Task: estimate the DFT-r2SCAN result for RbBeScS3 (Cmcm).
Answer: electron band mass 0.92 m0

Task: estimate the DFT (LDA) result for CaSn2Se3 (P-3m1) (remark: doubtful: the gap is so narrow that the bands may be inverted).
Answer: electron band mass 0.14 m0

Task: estimate the DFT-r2SCAN result for KCo2Se2 (I4/mmm).
Answer: electron band mass 7.40 m0

Q: What does r2SCAN+rVV10 give for CeI2F (P6_3/mmc)?
A: The electron band mass is 41.00 m0.

Q: What does DFT-r2SCAN give for La2ScLuO6 (Pm)?
A: The electron band mass is 0.70 m0.

Task: estimate the PBEsol+D3(BJ) result for CaS2O6 (R3).
Answer: electron band mass 1.06 m0

Q: What does DFT-r2SCAN give for BaU2S5 (P21/c)?
A: The electron band mass is 12.00 m0.

Task: estimate the DFT-r2SCAN result for HgCd(SeCN)4 (I-4).
Answer: electron band mass 1.30 m0

Q: What does DFT-r2SCAN give for Sr7HfN6 (Pbcn)?
A: The electron band mass is 0.41 m0.

Task: estimate the mBJ result for Cd4HfSiO8 (P2/m).
Answer: electron band mass 0.34 m0

Task: estimate the r2SCAN+rVV10 result for C22H20CdN6O10 (P-1).
Answer: electron band mass 14.00 m0

Task: estimate the r2SCAN+rVV10 result for AgGeCl3 (R3c).
Answer: electron band mass 1.00 m0